Task: estimate the r2SCAN+SOC result for n-type conduction in BiAg2LaS4 (space group P2/m) (remark: The undoped crystal's own electrons and holes change the coefficient by 10 μV/K or more up to 10¹⁹ per cm³ at 900 K, and the second set's often at heavier doping and lower temperature too. Those values hang on the gap, and on giving electrons and holes the same relaxation time. r2SCAN usually makes a gap too narrow. HSE06 gives these bands a gap of 1.05 eV).
Answer: Seebeck coefficient at 300 K (doping 1e+18 per cm³) -447 μV/K, Seebeck coefficient at 300 K (doping 1e+19 per cm³) -257 μV/K, Seebeck coefficient at 300 K (doping 1e+20 per cm³) -109 μV/K and Seebeck coefficient at 300 K (doping 1e+21 per cm³) -26 μV/K